Computed values

Compound & Symmetry & Functional & Remark & Magnetic moment per formula unit [μB] \\
\hline
MnFe8Co3Pt4 & P4mm & r²SCAN & another spin order may be lower & 33.59 \\
ScCu₂YTe₄ & Cmm2 & GGA-PBEsol & - & 0.00 \\
Cd₃TeSe₂ & Fdd2 & r2SCAN+rVV10 & - & 0.00 \\
pyrochlore calcium pyrotantalate & - & r²SCAN & - & 0.00 \\
Ru₂PaCa & Fm3̄m & r²SCAN & - & 0.00 \\
Li6CoCl8 & Fm-3m & r²SCAN & - & 0.00 \\
MoCrN₃F₃ & Cm & MS2 & another spin order may be lower & 1.00 \\
UMn₂CdO₆ & R3 & r2SCAN+U+rVV10 & - & 0.00 \\
Ni2PdIn & P4/mmm & HSE12s & another spin order may be lower & 1.89 \\
InNiCoZr & F4̄3m & LDA & - & 0.51 \\
W₂NiLa₂Ra₂O₁₂ & R3̄m & r2SCAN+U & - & 2.00 \\
Mn₆CrBiO₁₂ & Cm & PBE+U & another spin order may be lower & 27.0 \\
NiMgNaIO₆ & P312 & r²SCAN & - & 0.00 \\
Hg₃GeSeS₄ & P1 & r²SCAN & - & 0.00 \\
CaCN₂ (calcium cyanamide) & R3̄m & GGA-PBE & - & 0.00 \\
Al16CrSn7O32 & Cm & r²SCAN & the magnetic order is undecided & 4.00 \\